DFT results

A vacant Sn site in Ag2SSe2Sn in Cmc2_1 (in the growth that favours it most) was studied in r²SCAN+rVV10 with HSE06 band edges, where its defect formation energy ΔHD,q (q = -1, EF = EV) equals 1.83 eV, its defect formation energy ΔHD,q (q = -2, EF = EV) equals 2.89 eV and its defect formation energy ΔHD,q (q = -3, EF = EV) equals 4.23 eV.

LaNiNb2O7Cl in P4/mmm was studied in PET-OMat-S (machine-learned potential), where its incompressibility equals 137 GPa.

Within DFT (r2SCAN), Co3Si7Y3 in Amm2 is found to have a shear modulus G of 64.2 GPa, a Young's modulus of elasticity of 166 GPa, a Poisson ratio of 0.29, a mass per unit volume of 5.16 g/cm3, a bulk modulus (K) of 133 GPa and a universal anisotropy of 0.04.

Within DFT (PBEsol), I6K2ScTl in R3 is found to have an incompressibility of 13 GPa.

melilite-type Ge2O7Sr2Zn was studied in DFT (r2SCAN), where its largest linear electro-optic coefficient equals 0.84 pm/V, its maximum electro-optic figure of merit n³r equals 4.49 pm/V and its maximum n³r/ε with ε along the applied field equals 0.44 pm/V.

Holes in HfZr2Pd4As4 in Pm was studied in r²SCAN+SOC (remark: The undoped crystal's own electrons and holes change the coefficient by 10 μV/K or more up to 10²⁰ per cm³ at 300 K, up to 10²¹ at 600 K and up to 10²¹ at 900 K, and the second set's often at heavier doping and lower temperature too. Those values, of which some even have their sign reversed, hang on the overlap, and on giving electrons and holes the same relaxation time. r2SCAN can close a real gap. HSE06 gives these bands no gap), where its Seebeck coefficient at 600 K and a carrier concentration of 1e+18 cm⁻³ equals 2 uV/K, its Seebeck coefficient at 600 K and a carrier concentration of 1e+19 cm⁻³ equals 3 uV/K, its Seebeck coefficient at 600 K and a carrier concentration of 1e+20 cm⁻³ equals 9 uV/K and its Seebeck coefficient at 600 K and a carrier concentration of 1e+21 cm⁻³ equals 42 uV/K.

Within DFT (r2SCAN), Cu2Mg2Sc3 in Cmmm is found to have an average volume of scandium atoms by Bader partitioning of 16.2 Å^3, an average volume of magnesium atoms by Bader partitioning of 22.1 Å^3 and an average volume of copper atoms by Bader partitioning of 23.5 Å^3.

Within DFT (r2SCAN), As5HfY4 in I4/m is found to have a 11 component of the elastic stiffness tensor in Voigt notation of 201 GPa, a 12 component of the elastic stiffness tensor in Voigt notation of 45.2 GPa, a 13 component of the elastic stiffness tensor in Voigt notation of 28.5 GPa, a 33 component of the elastic stiffness tensor in Voigt notation of 215 GPa, a 44 component of the elastic stiffness tensor in Voigt notation of 48.0 GPa and a 66 component of the elastic stiffness tensor in Voigt notation of 64.8 GPa.

AgS2Sc4 in Cmcm was studied in DFT (r2SCAN), where its average Bader charge of Sc equals 1.41 e, its average Bader charge of Ag equals -2.20 e and its average Bader charge of S equals -1.72 e.

Ba2SSe3Zn2 in Pm was studied in hybrid DFT (HSE06), where its atomic volume equals 34.7 A^3/atom.

Y2Nb4In3C3 in C2/c was studied in DFT (r2SCAN), where its Drude plasma frequency equals 2.16 eV, its RMS Fermi velocity equals 2.69 ×10⁵ m/s, its figure of merit ρ0λ equals 30.6 ×10⁻¹⁶ Ω m², its ωp,min equals 1.77 eV, its maximum plasma energy ħω_p equals 2.52 eV and its product of resistivity and electron mean free path along the most favourable axis equals 23.6 ×10⁻¹⁶ Ω m².

Hole carriers in H2LiO2P in C2/m was studied in r²SCAN+SOC (remark: The holes are so heavy that they may hop rather than move in bands, which the calculation assumes), where its Seebeck coefficient at 900 K and a carrier concentration of 1e+18 cm⁻³ equals 830 uV/K, its Seebeck coefficient at 900 K and a carrier concentration of 1e+19 cm⁻³ equals 631 uV/K, its Seebeck coefficient at 900 K and a carrier concentration of 1e+20 cm⁻³ equals 433 uV/K and its Seebeck coefficient at 900 K and a carrier concentration of 1e+21 cm⁻³ equals 235 uV/K.